r2SCAN run on hexagonal CaCo6P4 (space group No. 187) finished: formation energy from the elements = -0.6 eV per atom
r2SCAN+rVV10 run on monoclinic Br2O5 (dibromine pentoxide) (space group No. 14) finished: formation energy from the elements = 0.3 eV per atom
HSE06 run on trigonal Cs2BaMnBr6 (space group No. 164) finished: formation energy from the elements = -1.9 eV per atom
LDA run on tetragonal Y2Ta2GeSi (space group No. 99) finished: formation energy from the elements = -0.7 eV per atom
r2SCAN run on trigonal Gd2O2Se (gadolinium oxyselenide) (space group No. 164) finished: formation energy from the elements = -3.3 eV per atom
rSCAN run on orthorhombic ordered Sc0.6In0.4N (space group No. 71) (remark: doubtful: it includes the strain energy of another functional's geometry) finished: formation energy from the elements = -1.3 eV per atom
r2SCAN run on tetragonal ZrTiZnGa (space group No. 119) finished: formation energy from the elements = -0.4 eV per atom
r2SCAN run on elpasolite Cs2NaLuF6 finished: formation energy from the elements = -3.6 eV per atom
r2SCAN+rVV10 run on Rb3Nd2TbS6 (space group C2/m) finished: formation energy from the elements = -2.1 eV per atom
r2SCAN+rVV10 run on tetragonal NiSe (nickel selenide) (space group No. 129) finished: formation energy from the elements = -0.3 eV per atom; vs experimental value: NiSe (phase not stated): formation enthalpy = -14.1 kcal/mol (298 K)
r2SCAN+rVV10 run on tetragonal Sr3PbCl8 (space group No. 139) finished: formation energy from the elements = -2.6 eV per atom
HSE06 run on tetragonal Sc2RuAg2 (space group No. 139) finished: formation energy from the elements = -0.5 eV per atom